Computed values

| Crystal | Symmetry | Theory | Result |
|---|---|---|---|
| Cd₂SeTe | I4̄2d | SCAN+rVV10 | volume of the conventional unit cell (16 atoms) 500.3 Å³; volume per atom 31.27 Å³ |
| tantalum niobium phosphide (TaNbP₂) | P6̄m2 | PBEsol | volume of the conventional unit cell (12 atoms) 186.4 Å³ |
| PdNi5Te6Se2 | R3m | MACE-MPA-0 (machine-learned potential) | volume of the conventional unit cell (hexagonal axes, 42 atoms) 902.6 Å³ |
| calcium tin sulfide (CaSnS₂) | R3̄m | PBEsol | volume of the conventional unit cell (hexagonal axes, Z = 3) 281.5 Å³; volume per atom 23.46 Å³ |
| LiAgTaNbO₆ | C2 | optB88-vdW | volume of the conventional unit cell 264.7 Å³; number of formula units Z 2 |
| palladium platinum cobalt oxide (Pd₂PtCo₃O₆) | C2/m | PET-OMat-S (machine-learned potential) | volume of the conventional unit cell 251.8 Å³; number of formula units Z 2 |
| indium tantalum telluride (InTa₂Te₄) | Imm2 | r²SCAN+rVV10 | volume of the conventional unit cell 411.9 Å³; number of atoms in the cell 14 |
| copper indium gallium sulfide (Cu₂InGaS₄) | I4̄ | PET-OMAD-S (machine-learned potential) | volume of the conventional unit cell 311.9 Å³; number of atoms in the cell 16 |
| cadmium selenide (CdSe) | R3̄m | LDA | volume of the conventional unit cell (hexagonal axes, Z = 6) 316.2 Å³ |
| Gd2LuRhS6 | P21/c | r2SCAN | volume of the conventional unit cell 416.0 Å³; number of atoms in the cell 20; volume per atom 20.80 Å³ |
| Pd-Mo compound Pd₄Mo | R3̄m | LAK | volume of the conventional unit cell (hexagonal axes, Z = 3) 242.1 Å³ |
| magnesium cadmium mercury oxide (MgCdHg₃O₅) | P1 | r²SCAN+rVV10 | volume of the conventional unit cell 153.4 Å³; number of formula units Z 1; volume per atom 15.34 Å³ |
| calcium lutetium scandium oxide (Ca₂Lu₃ScO₈) | Cm | PBEsol | volume of the conventional unit cell (Z = 2) 357.4 Å³ |
| strontium platinum arsenide (Sr₂PtAs₂) | Cmc2₁ | r²SCAN+rVV10 | volume of the conventional unit cell 506.8 Å³; number of formula units Z 4; volume per atom 25.34 Å³ |
| Cs-Rb-Cd-Pb compound CsRbCdPb | Ama2 | PBEsol | volume of the conventional unit cell 696.0 Å³; number of formula units Z 4 |
| calcium telluride (CaTe) | P6₃/mmc | r2SCAN | volume of the conventional unit cell 159.8 Å³; number of atoms in the cell 4 |